Computed values

1. Mn2B (I4/mcm): r²SCAN unit cell volume (Z = 4) 102.6 Å³
2. MgSrBaB₂O₆ (Cm): MACE-MPA-0 (machine-learned potential) volume of the unit cell 276.3 Å³, number of formula units Z 2, volume per atom 12.56 Å³
3. C14 Al₂Zr: r²SCAN cell volume V (12 atoms) 210.6 Å³
4. ZnRu₄Nb₃ (R3̄m): N12 volume of the unit cell (hexagonal axes) 359.3 Å³, number of formula units Z 3